Calculated properties

- BaLa<sub>2</sub>Pt<sub>8</sub>Sr in No. 71: r²SCAN volume of the unit cell 576.8 Å³, number of atoms in the cell 24
- Mg<sub>2</sub>O<sub>8</sub>OsRu in No. 3: MACE-MPA-0 (machine-learned potential) volume of the unit cell 134.2 Å³, number of atoms in the cell 12